| Compound | Symmetry | Method | Result |
|---|---|---|---|
| Ca3Cu2Ga7 | R-3m, No. 166 | DFT (r2SCAN) | electrons per atom (filled shells, Cu 3d) 9.7; band centre from the Fermi level (filled shells, Cu 3d) -3.46 eV; electrons per atom (filled shells, Ga 4s) 1.2; band centre from the Fermi level (filled shells, Ga 4s) -6.37 eV; electrons per atom (filled shells, Ga 4p) 2.5; band centre from the Fermi level (filled shells, Ga 4p) -3.20 eV |
| KTl2CeOF5 | I4mm, No. 107 | r2SCAN+SOC | valence spin splitting 0.00 meV; conduction spin splitting 13 meV |